First-principles data

[PBEsol] BaEr2CoO5 in Immm: unit-cell volume = 235.1 Å³, number of formula units Z = 2
[r²SCAN] monoclinic LaMg₅Sb₉Se₉S₁₁ in Cm: cell volume = 1912 Å³, number of formula units Z = 2
[r²SCAN] HfSnGe2O8 in Imm2: unit cell volume (Z = 2) = 260.7 Å³
[PET-MAD-S 1.6 (machine-learned potential)] tetragonal rubidium monoxide in P4₂/mnm: unit cell volume = 180.3 Å³, number of formula units Z = 2, volume per atom = 30.05 Å³